Simulation summary

Calculations on CsTl₃Sn₂Cl₁₂ in P4̄m2, no. 115 with r2SCAN+rVV10 yield a unit cell volume of 495.6 Å³ and a number of formula units Z of 1.
Calculations on W₇Mo in C2/m, no. 12 with SevenNet-l3i5 (machine-learned potential) yield a cell volume V of 258.8 Å³ and a number of formula units Z of 2.
Calculations on TiO₂ in P4₂/nmc, no. 137 with r2SCAN yield a unit-cell volume of 59.03 Å³, a number of atoms in the cell of 6 and a volume per atom of 9.838 Å³.
With r2SCAN+rVV10, we obtain for Lu₂NiSn₂ in C2/m, no. 12 a unit cell volume of 432.4 Å³ and a number of formula units Z of 4.
With EAM (force field), we obtain for AlCu in P6₃/mmc, no. 194 (remark: doubtful: it relaxed to a cell whose proportions differ from the given one's by over 8%) a volume of the unit cell of 57.61 Å³ and a number of formula units Z of 2.
Calculations on TiP₄ in C2/c, no. 15 with HSE06 yield a unit cell volume (20 atoms) of 337.1 Å³ and a volume per atom of 16.86 Å³.
With LDA, we obtain for Cu₂Ag in Fd3̄m, no. 227 a volume of the conventional unit cell of 308.5 Å³ and a number of atoms in the cell of 24.
With r2SCAN, we obtain for Pd₆Si₂B in P6̄2m, no. 189 a volume of the unit cell (9 atoms) of 118.6 Å³.
With MACE-MPA-0 (machine-learned potential), we obtain for SrSc2NbO6 in R32 a unit cell volume (hexagonal axes, Z = 3) of 392.3 Å³.
With r2SCAN, we obtain for Pb₂Ti₄O₉Cl₂ in C2/m, no. 12 a unit cell volume of 509.3 Å³ and a number of formula units Z of 2.
Calculations on Sr₅Ir₆O₁₈ in Im3̄, no. 204 with r2SCAN yield a cell volume (Z = 2) of 803.3 Å³.
With vdW-DF-cx, we obtain for NbTe₃ in Cmcm, no. 63 a volume of the unit cell of 418.3 Å³ and a number of formula units Z of 4.
Calculations on Ti₂Sn₃C₅ in R3m, no. 160 with r2SCAN yield a cell volume V (hexagonal axes) of 442.8 Å³ and a number of formula units Z of 3.
With PET-OMAD-S (machine-learned potential), we obtain for MgSiO₃ in C2/m, no. 12 a unit cell volume of 200.8 Å³ and a number of formula units Z of 4.
Calculations on Y₆Sb₃TeSe₂ in C2/m, no. 12 with OFR2 yield a conventional cell volume (24 atoms) of 647.6 Å³.
With PET-OMAD-S (machine-learned potential), we obtain for BeCd₂HgS₄ in Pm, no. 6 a conventional cell volume (Z = 1) of 173.5 Å³.